At the DFT-r2SCAN level, Rh2Cm5O12 (space group C2/m) shows a total moment μ_tot of 32 μB per formula unit, a J_s of 1.41 T and a spin polarization of the density of states at the Fermi level of 100 %.